Task: estimate the r2SCAN with HSE06 band edges result for a F atom occupying an O lattice site in CaH2P2O7 [C2/c, #15] (site 8f at 0.09 0.24 0.6, in the growth that favours it most).
Answer: formation energy in the +1 charge state with the Fermi level at the valence band maximum -2.52 eV, formation energy in the 0 charge state with the Fermi level at the valence band maximum 2.91 eV and formation energy in the -1 charge state with the Fermi level at the valence band maximum 7.06 eV

Q: What does r2SCAN+rVV10 with HSE06 band edges give for antisite Pt on the Sn sublattice in Pt2SnS6 [C2/m, #12] (in the growth that favours it most)?
A: The formation energy in the 0 charge state with the Fermi level at the valence band maximum is 0.06 eV.

Task: estimate the r2SCAN with HSE06 band edges result for the Ga vacancy in ordered Ga0.5Al0.5P [P-4m2, #115] (in the growth that favours it most) (remark: further charges may be stable).
Answer: formation energy in the +3 charge state with the Fermi level at the valence band maximum 1.50 eV, formation energy in the +2 charge state with the Fermi level at the valence band maximum 2.11 eV, formation energy in the +1 charge state with the Fermi level at the valence band maximum 2.59 eV, formation energy in the 0 charge state with the Fermi level at the valence band maximum 3.82 eV, formation energy in the -1 charge state with the Fermi level at the valence band maximum 4.57 eV and formation energy in the -2 charge state with the Fermi level at the valence band maximum 5.80 eV

Q: What does r2SCAN with HSE06 band edges give for the Pd interstitial in cubic Y2O3 [Ia-3, #206] (in the growth that favours it most) (remark: further charges may be stable)?
A: The formation energy in the -2 charge state with the Fermi level at the valence band maximum is 14.13 eV, the formation energy in the -3 charge state with the Fermi level at the valence band maximum is 19.84 eV and the formation energy in the -4 charge state with the Fermi level at the valence band maximum is 26.37 eV.

Task: estimate the r2SCAN+rVV10 with HSE06 band edges result for the Te self-interstitial in ScSb3Te6 [R-3m, #166] (in the growth that favours it most).
Answer: formation energy in the +3 charge state with the Fermi level at the valence band maximum 1.52 eV, formation energy in the +2 charge state with the Fermi level at the valence band maximum 1.40 eV, formation energy in the +1 charge state with the Fermi level at the valence band maximum 1.72 eV, formation energy in the 0 charge state with the Fermi level at the valence band maximum 1.81 eV and formation energy in the -2 charge state with the Fermi level at the valence band maximum 4.08 eV

Task: estimate the r2SCAN with HSE06 band edges result for a F atom occupying an O lattice site in titanite-type CaGe2O5 [C2/c, #15] (site 4e at 0 0.07 0.25, in the growth that favours it most).
Answer: formation energy in the +1 charge state with the Fermi level at the valence band maximum -2.37 eV and formation energy in the -1 charge state with the Fermi level at the valence band maximum 6.57 eV

Q: What does r2SCAN with HSE06 band edges give for a Ni atom occupying a Zn lattice site in Cd2ZnS3 [Imm2, #44] (in the growth that favours it most)?
A: The formation energy in the +1 charge state with the Fermi level at the valence band maximum is 0.12 eV, the formation energy in the 0 charge state with the Fermi level at the valence band maximum is 0.43 eV and the formation energy in the -1 charge state with the Fermi level at the valence band maximum is 2.64 eV.

Task: estimate the r2SCAN+rVV10 with HSE06 band edges result for antisite Te on the Ge sublattice in ordered GeTe0.5Se0.5 [R3m, #160] (site 3a at 0 0 0.17, in the growth that favours it most) (remark: further charges may be stable).
Answer: formation energy in the 0 charge state with the Fermi level at the valence band maximum 0.25 eV, formation energy in the -1 charge state with the Fermi level at the valence band maximum 0.53 eV and formation energy in the -2 charge state with the Fermi level at the valence band maximum 0.70 eV

Task: estimate the r2SCAN with HSE06 band edges result for the H interstitial in Cu2ZnSiTe2S2 [C2, #5] (in the growth that favours it most).
Answer: formation energy in the +1 charge state with the Fermi level at the valence band maximum 1.16 eV and formation energy in the -1 charge state with the Fermi level at the valence band maximum 2.42 eV

Q: What does r2SCAN+rVV10 with HSE06 band edges give for the Ag vacancy in AgZnInSe3 [Cm, #8] (in the growth that favours it most) (remark: further charges may be stable)?
A: The formation energy in the +1 charge state with the Fermi level at the valence band maximum is 1.31 eV and the formation energy in the -1 charge state with the Fermi level at the valence band maximum is 0.78 eV.

Task: estimate the r2SCAN with HSE06 band edges result for antisite Si on the Zr sublattice in baghdadite (Ca3ZrSi2O9) (in the growth that favours it most) (remark: further charges may be stable).
Answer: formation energy in the 0 charge state with the Fermi level at the valence band maximum 2.20 eV

Task: estimate the r2SCAN+rVV10 with HSE06 band edges result for antisite Zn on the Cd sublattice in ordered Cd0.5Zn0.5Se [P3m1, #156] (in the growth that favours it most).
Answer: formation energy in the 0 charge state with the Fermi level at the valence band maximum -0.10 eV

Task: estimate the r2SCAN with HSE06 band edges result for C on Bi's site in Zr2Pt2GaBi [I-42d] (in the growth that favours it most).
Answer: formation energy in the +1 charge state with the Fermi level at the valence band maximum 5.85 eV, formation energy in the 0 charge state with the Fermi level at the valence band maximum 5.82 eV and formation energy in the -1 charge state with the Fermi level at the valence band maximum 5.86 eV

Task: estimate the r2SCAN with HSE06 band edges result for the B vacancy in Sr2Sc2(B2O5)(BO3)2 [P-1, #2] (site 2i at 0.15 0.84 0.9, in the growth that favours it most).
Answer: formation energy in the -3 charge state with the Fermi level at the valence band maximum 11.41 eV

Q: What does r2SCAN+rVV10 with HSE06 band edges give for an O atom occupying a P lattice site in BaCaZnP2 [Cmc21, #36] (site 4a at 0 0.45 0.51, in the growth that favours it most)?
A: The formation energy in the +1 charge state with the Fermi level at the valence band maximum is 0.98 eV, the formation energy in the 0 charge state with the Fermi level at the valence band maximum is 2.16 eV and the formation energy in the -1 charge state with the Fermi level at the valence band maximum is 4.06 eV.

Task: estimate the r2SCAN with HSE06 band edges result for a P atom occupying a Ge lattice site in Ca3Ge4 [P63/m, #176] (site 2d at 2/3 1/3 0.25, in the growth that favours it most).
Answer: formation energy in the +1 charge state with the Fermi level at the valence band maximum 0.32 eV and formation energy in the 0 charge state with the Fermi level at the valence band maximum 0.87 eV